According to DFT-LDA, EuGeK2Se5 in #14 has a spin moment of Eu of 6.68 μB.
At the DFT (PBEsol) level, EuMnO3 in #62 shows a spin moment of Eu of 6.25 μB and a spin moment of Mn of 2.57 μB.
According to r2SCANh, Eu2O12W3 in #15 has a spin moment of Eu of 5.92 μB.